Calculated properties

Task: estimate the HSE result for Ge substituting for La in amorphous La2O3 (mean of the individual site values) (remark: this method missed its lab check; a learned potential made the glass).
Answer: vertical level above valence band (charge 0 to +1) 0.75 eV, vertical level below conduction band (charge 0 to +1) 4.00 eV, vertical level above valence band (charge 0 to -1) 3.67 eV, vertical level below conduction band (charge 0 to -1) 1.08 eV, vertical level above valence band (charge -1 to 0) 0.69 eV and vertical level below conduction band (charge -1 to 0) 4.05 eV